Mg4ZnO5 in R-3m (+1.6% biaxial strain in the (0001) plane) was studied in HSE06+BSE, where its binding energy of the lowest Q = 0 exciton equals 0.622 eV and its refractive index n at 589 nm with electron-hole interaction equals 1.877.
Zn6Ga12Al in R-3 was studied in DFT (r2SCAN), where its resistivity × MFP, worst axis equals 13.2 ×10⁻¹⁶ Ω m².
Ba2GaMoO6 in I4/mmm was studied in r2SCAN+U, where its square root of the c-axis mean-square displacement (MSD) of O at 298 K equals 0.079 Å and its root-mean-square displacement of oxygen perpendicular to the c axis at 298 K equals 0.079 Å.
Within MACE-MPA-0 (machine-learned potential), Hf4NbZn5 in P4/mmm (remark: without LO-TO splitting) is found to have a highest Γ-point phonon frequency of 178 cm⁻¹.
The V_{Te}^{0} defect in IrBiTe in P2_13 (48-atom cell, from the pure elements) was studied in DFT (r2SCAN), where its ΔEf equals 3.82 eV.
MnVCo6Si4 in C2/m was studied in SevenNet-0 (machine-learned potential) (remark: doubtful: it relaxed to a cell whose proportions differ from the given one's by over 8%), where its volume equals 11.0 Å³ per atom.
Within r2SCAN with HSE06 band edges, the Li_{Sr} defect in Ba3SrZn2W2O12 in R3m (in the growth that favours it most) (remark: further charges may be stable) is found to have an E_form (EF at midgap) of 1.34 eV.
BaSr4Te5 in I4/mmm (at 600 K) was studied in r2SCAN+rVV10, where its median mean free path of heat-carrying phonons equals 13 nm, its median group speed of heat-conducting phonon modes equals 1.7 km s⁻¹ and its median phonon lifetime (heat-carrying modes) equals 6.8 ps.
wurtzite AlSb in P63mc was studied in r2SCAN and r2SCAN+rVV10 (remark: signs depend on the cell's orientation), where its ionic part of the EO coefficient r33 equals 0.73 pm/V, its ionic part of the EO coefficient r13 equals -0.17 pm/V and its ionic part of the EO coefficient r51 equals -0.17 pm/V.
MgPd4Zn in C2/m was studied in DFT (r2SCAN), where its volume-normalised absorption cross-section of a small spherical particle in water over 400–700 nm equals 23 μm²/μm³ and its volume-normalised absorption cross-section of a small spherical particle in water over 700–1350 nm equals 6.0 μm²/μm³.
TaAu2 in I4/mmm was studied in optB88-vdW, where its DOS within ~0.2 eV of EF equals 0.728 states/eV per atom and its ⟨vF⟩ equals 3.725 10⁵ m/s.
Within r2SCAN+rVV10, a-(Ga2O3)0.204(GeO2)0.408(In2O3)0.204(ZnO)0.183 (remark: a learned potential made the glass) is found to have an average Born effective charge of Ga of 2.95 e, an average Born effective charge of Ge of 3.42 e, an average Born effective charge of In of 3.24 e, an average Born effective charge of O of -1.94 e and an average Born effective charge of Zn of 2.15 e.
Within DD-RSH-CAM, the W_{Ti} defect in Pb2ZrTiO6 in R3m is found to have an E(+/2+) - E_VBM of 2.88 eV and an E_CBM - E(+/2+) of 1.47 eV.
Within DFT (r2SCAN), CdSe in R3m is found to have a powder SHG coefficient of 19.0 pm/V, a largest second-harmonic generation d coefficient for all-parallel polarisations of 33.5 pm/V and a Miller's rule coefficient Δ of 0.120 pm/V.
Within r2SCAN with HSE06 band edges, N on Se's site in Cu2CdSiSe4 in Pmn21 (site 2a at 0 0.29 0.16) (remark: further charges may be stable) is found to have a number of unpaired spins in charge state 0 of 1 and a number of unpaired spins in charge state -1 of 0.00.
Mg2TaVO6 in R3 was studied in r2SCAN+U, where its volume equals 10.6 Å³ per atom.